{"formula": "niobium pentoxide (Nb2O5)", "sg": "No. 55", "xc": "PET-MAD-S 1.6 (machine-learned potential)", "cell volume V (Z = 2) [Å³]": 251.2}